| formula | space group | theory | result |
|---|---|---|---|
| Cs$_3$F$_6$Tl | I4/mmm | HSE | calculated min. direct gap 5.91 eV; calculated E$_g$ (with SOC) 5.10 eV; calculated lowest direct energy gap with spin–orbit effects 5.88 eV |
| LiMgO$_4$Rh | Imma | HSE | calculated min. direct gap 1.97 eV |